Formula	Symmetry	Case	Theory	Result
Ba2YMn3O7 (barium yttrium manganese oxide)	Pmmm	-	r2SCAN meta-GGA	volume 13.6 Å³/atom
intermetallic YAg2Al3	P6/mmm	-	r2SCAN meta-GGA	permittivity at 633 nm (ε1) 4.6; permittivity at 633 nm (ε2) 32
SrGa2O4	I-42d	-	r2SCAN meta-GGA	nearest neighbours (Ga–O) 1.86 Å; nearest neighbours (Sr–O) 2.42 Å
sodium tetrafluoroantimonate	P2_1/c	-	r2SCAN+rVV10	hole density of states mass 3.7 m_e; effective density of valence states at 300 K 1.8e+20 per cm³; distance to the next valence band 0.00 eV
La3Al5O12	Ia-3d	interstitial N	r2SCAN, against HSE06's band edges	defect's donor level, below the conduction-band bottom 3.38 eV; defect's acceptor level, above the valence-band top 2.94 eV; defect's deepest level, from the nearer band edge 2.26 eV
BaAl4S7 (barium aluminum sulfide)	C2/c	-	DFT (PBEsol)	theoretical band gap 2.68 eV
P2_1/m HfSe3(001)/Pnma Ca3SiO(001) interface	-	-	r2SCAN+rVV10	work of separation 1.29 J/m²; shortest distance across 2.96 Å
ScHfC2	P63/mmc	-	r2SCAN+rVV10	volume 12.6 Å³/atom